{"formula": "intermetallic YZrMo₄", "sg": "F-43m", "xc": "r²SCAN", "Y-4d N(EF) per eV per Y atom": 0.48, "Zr-4d N(EF) per eV per Zr atom": 0.86, "Mo-4d N(EF) per eV per Mo atom": 0.60}
{"formula": "intermetallic Sr₂Zn₇", "sg": "R-3m", "xc": "r²SCAN", "Sr-4d N(EF) per eV per Sr atom": 0.73, "Zn-3d N(EF) per eV per Zn atom": 0.007}
{"formula": "quadruple perovskite CaCu₃Fe₄O₁₂", "sg": "Im-3", "xc": "r²SCAN+U", "Ca-3d N(EF) per eV per Ca atom": 0.005, "Cu-3d N(EF) per eV per Cu atom": 0.035, "Fe-3d N(EF) per eV per Fe atom": 0.10, "O-2p N(EF) per eV per O atom": 0.11}
{"formula": "La2MgIr3P4", "sg": "P-4m2", "xc": "r²SCAN", "La-5d N(EF) per eV per La atom": 0.35, "La-4f N(EF) per eV per La atom": 0.089, "Ir-5d N(EF) per eV per Ir atom": 0.38, "P-3p N(EF) per eV per P atom": 0.21}
{"formula": "intermetallic SrMg₉Zn₂", "sg": "I4₁/amd", "xc": "r²SCAN", "Sr-4d N(EF) per eV per Sr atom": 0.76, "Zn-3d N(EF) per eV per Zn atom": 0.003}
{"formula": "intermetallic Re₄Al₁₁", "sg": "P-1", "xc": "r²SCAN", "Re-5d N(EF) per eV per Re atom": 0.62, "Al-3p N(EF) per eV per Al atom": 0.11}
{"formula": "Ca3Ni4Si4N3", "sg": "I4/mmm", "xc": "r²SCAN", "Ca-3d N(EF) per eV per Ca atom": 0.16, "Ni-3d N(EF) per eV per Ni atom": 0.34, "Si-3p N(EF) per eV per Si atom": 0.26, "N-2p N(EF) per eV per N atom": 0.12}
{"formula": "Au3Bi2Sb2", "sg": "C2/m", "xc": "r²SCAN+rVV10", "Au-5d N(EF) per eV per Au atom": 0.10, "Bi-6s N(EF) per eV per Bi atom": 0.019, "Bi-6p N(EF) per eV per Bi atom": 0.54, "Sb-5s N(EF) per eV per Sb atom": 0.066, "Sb-5p N(EF) per eV per Sb atom": 0.41}
{"formula": "Ag5Zn7", "sg": "C2/m", "xc": "r²SCAN", "Ag-4d N(EF) per eV per Ag atom": 0.040, "Zn-3d N(EF) per eV per Zn atom": 0.005}
{"formula": "yttrium magnesium silicide YMg₁₄Si", "sg": "Amm2", "xc": "r²SCAN", "Y-4d N(EF) per eV per Y atom": 0.98, "Si-3p N(EF) per eV per Si atom": 0.37}
{"formula": "palladium gallium antimonide Pd₃GaSb", "sg": "P2₁/m", "xc": "r²SCAN", "Pd-4d N(EF) per eV per Pd atom": 0.19, "Ga-4s N(EF) per eV per Ga atom": 0.095, "Ga-4p N(EF) per eV per Ga atom": 0.27, "Sb-5s N(EF) per eV per Sb atom": 0.062, "Sb-5p N(EF) per eV per Sb atom": 0.39}
{"formula": "PdV4S8", "sg": "P63/mmc", "xc": "r²SCAN", "Pd-4d N(EF) per eV per Pd atom": 0.90, "V-3d N(EF) per eV per V atom": 0.81, "S-3p N(EF) per eV per S atom": 0.19}
{"formula": "CaMg4Ag2", "sg": "Cmmm", "xc": "r²SCAN", "Ca-3d N(EF) per eV per Ca atom": 0.60, "Ag-4d N(EF) per eV per Ag atom": 0.031}
{"formula": "Remeika phase Pr₃Rh₄Sn₁₃", "xc": "r²SCAN", "Pr-5d N(EF) per eV per Pr atom": 0.40, "Rh-4d N(EF) per eV per Rh atom": 0.21, "Sn-5s N(EF) per eV per Sn atom": 0.043, "Sn-5p N(EF) per eV per Sn atom": 0.25}
{"formula": "La5In", "sg": "P-62m", "xc": "r²SCAN", "La-5d N(EF) per eV per La atom": 1.31, "La-4f N(EF) per eV per La atom": 0.15, "In-5s N(EF) per eV per In atom": 0.044, "In-5p N(EF) per eV per In atom": 0.46}
{"formula": "iron iridium silicide Fe₂IrSi", "sg": "Immm", "xc": "r²SCAN", "Fe-3d N(EF) per eV per Fe atom": 0.47, "Ir-5d N(EF) per eV per Ir atom": 0.30, "Si-3p N(EF) per eV per Si atom": 0.17}
{"formula": "Sc₄AsTe₃", "sg": "I4/mmm", "xc": "r²SCAN", "Sc-3d N(EF) per eV per Sc atom": 0.85, "As-4s N(EF) per eV per As atom": 0.002, "As-4p N(EF) per eV per As atom": 0.047, "Te-5s N(EF) per eV per Te atom": 0.005, "Te-5p N(EF) per eV per Te atom": 0.050}
{"formula": "intermetallic Ag₆Zn₂Ga₃", "sg": "R-3m", "xc": "r²SCAN", "Ag-4d N(EF) per eV per Ag atom": 0.047, "Zn-3d N(EF) per eV per Zn atom": 0.004, "Ga-4s N(EF) per eV per Ga atom": 0.12, "Ga-4p N(EF) per eV per Ga atom": 0.32}
{"formula": "lanthanum nickel silicide LaNiSi", "sg": "P6₃/mmc", "xc": "r²SCAN", "La-5d N(EF) per eV per La atom": 0.66, "La-4f N(EF) per eV per La atom": 0.090, "Ni-3d N(EF) per eV per Ni atom": 0.86, "Si-3p N(EF) per eV per Si atom": 0.87}
{"formula": "Er2Mg", "sg": "I4/mmm", "xc": "r²SCAN", "Er-5d N(EF) per eV per Er atom": 0.75}
{"formula": "intermetallic SmPdTl", "sg": "P-62m", "xc": "r²SCAN", "Sm-5d N(EF) per eV per Sm atom": 0.94, "Pd-4d N(EF) per eV per Pd atom": 0.20, "Tl-6s N(EF) per eV per Tl atom": 0.033, "Tl-6p N(EF) per eV per Tl atom": 0.83}
{"formula": "Mg3AgAu2", "sg": "P-3m1", "xc": "r²SCAN", "Ag-4d N(EF) per eV per Ag atom": 0.025, "Au-5d N(EF) per eV per Au atom": 0.042}
{"formula": "Zr2AlC", "sg": "R-3m", "xc": "r²SCAN", "Zr-4d N(EF) per eV per Zr atom": 0.40, "Al-3p N(EF) per eV per Al atom": 0.25, "C-2p N(EF) per eV per C atom": 0.062}
{"formula": "intermetallic Ni₂Rh₄IrPt", "sg": "P4/mmm", "xc": "r²SCAN", "Ni-3d N(EF) per eV per Ni atom": 1.21, "Rh-4d N(EF) per eV per Rh atom": 1.26, "Ir-5d N(EF) per eV per Ir atom": 0.84, "Pt-5d N(EF) per eV per Pt atom": 0.96}